Computed values

- La2Zr2O7 in Fd-3m: HSE06 hybrid DFT calculated E_gap 5.6 eV
- B2HoO6Rb3 in No. 164: HSE06 hybrid DFT (remark: 4f levels left out) calculated E_gap 4.4 eV